Simulation summary

## antimonene monolayer contacted by TiC(100)
r2SCAN+rVV10 results
unrelaxed work of separation: 0.574 J/m²
spacing: 2.807 Å
work function of the contact: 4.631 eV
change of vacuum level on adding the sheet: -0.329 eV

## Hf₄ZrSe₁₀ (C2/m, No. 12), two-dimensional (2D) nanosheet, 1 ML
CHGNet 0.3.0+D3(BJ) (machine-learned potential) results
cleavage energy: 0.43 J/m²

## YbFe₂P₂ (I4/mmm, No. 139)
DFT-r2SCAN results
resistivity times mean free path along worst axis: 16.6 ×10⁻¹⁶ Ω m²

## Nb₃S₅ (P1, No. 1), hole transport
r2SCAN+SOC results
remark: The undoped crystal's own electrons and holes change the coefficient by 10 μV/K or more up to 10²⁰ per cm³ at 300 K, up to 10²⁰ at 600 K and up to 10²¹ at 900 K, and the second set's often at heavier doping and lower temperature too. Those values hang on the overlap, and on giving electrons and holes the same relaxation time. r2SCAN can close a real gap. HSE06 gives these bands no gap
highest power factor over relaxation time (300 K): 4.2 ×10¹⁰ W/(m K² s)
highest power factor over relaxation time (600 K): 10 ×10¹⁰ W/(m K² s)
highest power factor over relaxation time (900 K): 18 ×10¹⁰ W/(m K² s)

## HfTiSe₂Te₂ (P3m1, No. 156), (0001) in-plane biaxial strain of +1%
rVV10 results
lowest optical phonon at the zone centre (negative if imaginary): 22.34 cm⁻¹

## M'-lutetium tantalate, Taᵢ
r2SCAN with HSE06 band edges results
transition level above valence band (+2/+1): 3.67 eV
transition level below conduction band (+2/+1): 2.09 eV
transition level above valence band (+1/0): 4.40 eV
transition level below conduction band (+1/0): 1.35 eV
transition level above valence band (0/-1): 4.69 eV
transition level below conduction band (0/-1): 1.07 eV

## AuAg₆ (R-3m, No. 166)
WC results
density of states within about 0.2 eV of the Fermi level: 0.283 states/eV per atom

## TlNiIrCl₆ (P312, No. 149)
r2SCAN+U+rVV10 results
net moment: 0.00 μB per atom